{"compound": "Ni6Fe3Si3O16", "space_group": "C2", "method": "r2SCAN", "total magnetic moment [μB per formula unit]": 16.00}
{"compound": "Au₂Ti", "space_group": "I4/mmm", "method": "PBEsol", "total magnetic moment [μB per formula unit]": 0.29}
{"compound": "FeH₄Rb₂", "space_group": "I4/mmm", "method": "r2SCAN+rVV10", "remark": "another spin order may be lower", "total magnetic moment [μB per formula unit]": 2.00}
{"compound": "NNaSeTi", "space_group": "Pmmn", "method": "r2SCAN+rVV10", "total magnetic moment [μB per formula unit]": 0.00}
{"compound": "Ba₂O₆SrW", "space_group": "C2/m", "method": "r2SCAN", "total magnetic moment [μB per formula unit]": 0.00}
{"compound": "PdCo", "space_group": "R-3m", "method": "PBEsol", "total magnetic moment [μB per formula unit]": 2.16}
{"compound": "Cu₆Ga₂TaTi₃", "space_group": "Cm", "method": "HSE06", "remark": "another spin order may be lower", "total magnetic moment [μB per formula unit]": 5.49}
{"compound": "FMg₂Se₄V", "space_group": "C2/m", "method": "r2SCAN+rVV10", "remark": "the magnetic order is undecided", "total magnetic moment [μB per formula unit]": 2.17}
{"compound": "Ag₃AuTi₃", "space_group": "Cmmm", "method": "MS-B86bl", "remark": "another spin order may be lower", "total magnetic moment [μB per formula unit]": 0.64}
{"compound": "B₄MoU", "space_group": "Cmmm", "method": "r2SCAN", "total magnetic moment [μB per formula unit]": 0.00}
{"compound": "Cu₉La₃Pd₂", "space_group": "Immm", "method": "r2SCAN", "total magnetic moment [μB per formula unit]": 0.00}
{"compound": "Li2Si2O5", "space_group": "P2/c", "method": "r2SCAN", "total magnetic moment [μB per formula unit]": 0.00}
{"compound": "cubic sodium chlorate", "method": "r2SCAN", "total magnetic moment [μB per formula unit]": 0.00}
{"compound": "Ta17Zn5", "space_group": "P2/m", "method": "r2SCAN", "total magnetic moment [μB per formula unit]": 0.00}
{"compound": "K₄Np₃O₁₂Tl", "space_group": "Im3̄m", "method": "r2SCAN+U", "total magnetic moment [μB per formula unit]": 0.00}
{"compound": "Ag₂Cs₃F₉Zn", "space_group": "P4/mmm", "method": "r2SCAN", "total magnetic moment [μB per formula unit]": 0.00}
{"compound": "CdS₂O₇ (cadmium disulfate)", "space_group": "C2/c", "method": "r2SCAN+rVV10", "total magnetic moment [μB per formula unit]": 0.00}
{"compound": "NbO₆Pb₂Ru", "space_group": "P4/mbm", "method": "PBE", "remark": "another spin order may be lower", "total magnetic moment [μB per formula unit]": 0.98}
{"compound": "CoGa2", "space_group": "Cmmm", "method": "PBE", "total magnetic moment [μB per formula unit]": 0.00}
{"compound": "K5Li2Sr2Te3", "space_group": "P-3m1", "method": "PBEsol", "total magnetic moment [μB per formula unit]": 0.00}
{"compound": "CoLaNi₂", "space_group": "R3̄m", "method": "r2SCAN", "total magnetic moment [μB per formula unit]": 1.8}
{"compound": "Al₉MnMoZn", "space_group": "P6̄m2", "method": "PBE", "remark": "another spin order may be lower", "total magnetic moment [μB per formula unit]": 1.29}
{"compound": "F₃O₄SbSe", "space_group": "P2₁2₁2₁", "method": "HSE06+D3", "total magnetic moment [μB per formula unit]": 0.00}
{"compound": "WBrCl2", "space_group": "C2/m", "method": "r2SCAN+U+rVV10", "total magnetic moment [μB per formula unit]": 0.00}